When Ce₃HfK₃S₈ (R3̄m) is calculated with r2SCAN+rVV10, the energy above hull is 23 meV/atom, the cohesive energy is 5.20 eV/atom, the density is 3.77 g/cm³ and the formation energy with spin-orbit coupling is -2.066 eV/atom.
We ran DFT-r2SCAN on Al₃Co₂Hf₃Rh (P6̄2m) and found that its sizes of spin moments (with spin-orbit coupling, Co) is 1.00 μB.
We ran DFT-r2SCAN on CoFeGaV (P4₂22) (remark: doubtful: the cells may be in different spin or electronic states, so their differences needn't come from the stated change) and found that its density is 8.185 g/cm³, its mean distance to the nearest neighbour is 2.480 Å, its lattice constant a is 5.751 Å and its lattice constant c is 5.777 Å.
We ran DFT-r2SCAN on the (100) surface of KHBr2 (I4/mcm) (10.9 Å film) and found that its surface ionization energy is 7.1 eV.
We ran DFT-r2SCAN on InY₄ (C2/m) and found that its mean Bader charge (Y) is 0.56 e and its mean Bader charge (In) is -2.24 e.
We ran r2SCAN+rVV10 on ClI₂U (Cmcm) and found that its field gradient Vzz (I) is 9.55 ×10²¹ V/m², its field gradient's asymmetry (I) is 0.78, its quadrupole coupling size (I) is 159 MHz, its highest NQR line (I) is 43.6 MHz, its field gradient Vzz (Cl) is -4.99 ×10²¹ V/m² and its field gradient's asymmetry (Cl) is 0.27.
When free carriers (electrons) in NbAs (niobium arsenide) (I4₁md) is calculated with HSE06 with spin–orbit coupling, the Seebeck coefficient at 900 K (doping 1e+18 per cm³) is -4 μV/K, the Seebeck coefficient at 900 K (doping 1e+19 per cm³) is -7 μV/K, the Seebeck coefficient at 900 K (doping 1e+20 per cm³) is -30 μV/K and the Seebeck coefficient at 900 K (doping 1e+21 per cm³) is -102 μV/K.
We ran DFT-r2SCAN on Fe₄Ni₅Rh₄ (I4/m) and found that its net magnetic moment is 1.5 μB/atom.
We ran optB88-vdW on AgIn₃Sb₂Te₂ (P4̄m2) (+2% biaxial strain in the (001) plane) and found that its energy relative to the unstrained cell is 3.507 meV/atom and its mean in-plane stress, positive in tension is 0.754 GPa.
When Cd₂Te₃Zn (P3m1) (-0.5% biaxial strain in the (0001) plane) is calculated with DFT-r2SCAN, the lowest optical phonon at the zone centre (negative if imaginary) is 27.11 cm⁻¹.
When MoNi₂Se₅ (P3̄m1) is calculated with r2SCAN+rVV10, the net magnetic moment is 0.0 μB/atom.
We ran r2SCAN, harmonic on B₈NbRu₄Zr₃ (Pm) and found that its lowest optical phonon at Γ (negative if imaginary) by r2SCAN is 112 cm⁻¹, its highest phonon at Γ without the LO shift by r2SCAN is 861 cm⁻¹, its lowest phonon among the waves that double the cell (negative if imaginary) by r2SCAN is 81 cm⁻¹, its most imaginary phonon (negative, or 0 if there is none) by r2SCAN is 0 cm⁻¹, its top of the phonon spectrum by r2SCAN is 863 cm⁻¹ and its mean phonon frequency by r2SCAN is 384 cm⁻¹.